rhombohedral strontium orthotellurate (space group R-3); DFT (PBEsol); unit cell volume (hexagonal axes) 445.8 Å³; number of formula units Z 3
cubic double perovskite barium yttrium tantalate; hybrid DFT (HSE06); cell volume (Z = 4) 602.0 Å³
monoclinic ordered In<sub>0.5</sub>Ga<sub>1.5</sub>O<sub>3</sub> (space group Cm); PET-OMat-S (machine-learned potential); cell volume V (20 atoms) 236.1 Å³
hexagonal tantalum mononitride (space group P6<sub>3</sub>/mmc); DFT (PBEsol); unit cell volume (Z = 2) 41.84 Å³
orthorhombic Pt<sub>2</sub>Y<sub>3</sub>Si<sub>3</sub> (space group Cmcm); DFT (r2SCAN); conventional cell volume 626.9 Å³; number of atoms in the cell 32
tetragonal IrLaGe (space group I4<sub>1</sub>md); vdW-DF-cx; cell volume (12 atoms) 270.0 Å³
scheelite-type YVO4 (space group I41/a); hybrid DFT (HSE06); volume of the unit cell (24 atoms) 281.9 Å³
orthorhombic MgZr<sub>4</sub>Sc (space group Cmmm); hybrid DFT (HSE06); cell volume V 284.7 Å³; number of atoms in the cell 12; volume per atom 23.73 Å³
rhombohedral In<sub>2</sub>LiS<sub>3</sub>Br (space group R-3m); DFT (r2SCAN); unit-cell volume (hexagonal axes) 969.8 Å³; number of atoms in the cell 42
Ca2SeTe (space group R3m); DFT (r2SCAN); cell volume (hexagonal axes) 356.0 Å³; number of formula units Z 3; volume per atom 29.66 Å³
tetragonal Sr<sub>2</sub>Ba<sub>2</sub>SiGe (space group P-4m2); PET-MAD-S 1.6 (machine-learned potential); conventional cell volume 238.4 Å³; number of formula units Z 1; volume per atom 39.73 Å³
CuPdS2 (space group Pmna); DFT (r2SCAN); volume of the conventional unit cell (Z = 2) 146.8 Å³
C6Cl2As2S4 (space group P21/c); r2SCAN+D3(BJ); unit cell volume 576.7 Å³; number of formula units Z 2
orthorhombic FeMgK<sub>2</sub>F<sub>6</sub> (space group Immm); r2SCAN+U; volume of the conventional unit cell 265.6 Å³; number of formula units Z 2; volume per atom 13.28 Å³
rhombohedral TcIn<sub>23</sub>Sc<sub>7</sub>MgS<sub>48</sub> (space group R3); r2SCANh; unit cell volume (hexagonal axes, 240 atoms) 5213 Å³; volume per atom 21.72 Å³
tetragonal ordered Sc<sub>2</sub>Hf<sub>0.5</sub>Ti<sub>0.5</sub>Co<sub>3</sub> (space group I4/mmm); DFT (PBEsol); unit-cell volume 346.0 Å³; number of atoms in the cell 24
monoclinic TiGeO<sub>4</sub> (space group P2<sub>1</sub>/c); DFT (PBEsol); cell volume (12 atoms) 118.9 Å³; volume per atom 9.909 Å³
tetragonal uranium diarsenide (space group P4/nmm); vdW-DF-cx; cell volume V (6 atoms) 122.6 Å³
monoclinic Fe<sub>2</sub>BiLaO<sub>6</sub> (space group Cm); DFT (r2SCAN); unit-cell volume (20 atoms) 247.2 Å³
tetragonal AlZr<sub>4</sub> (space group I4/m); optB88-vdW; unit cell volume 215.1 Å³; number of formula units Z 2
stillwellite-type calcium borophosphate; DFT (PBEsol); unit cell volume 255.2 Å³; number of atoms in the cell 24
HoAgTe2 (space group P-421m); DFT (r2SCAN); volume of the unit cell (8 atoms) 238.3 Å³
trigonal ZrNa<sub>2</sub>P<sub>2</sub> (space group P-3m1); DFT (r2SCAN); conventional cell volume (5 atoms) 106.1 Å³
hexagonal Rh<sub>3</sub>Sc (space group P6<sub>3</sub>/mmc); DFT (LDA); unit cell volume (8 atoms) 114.2 Å³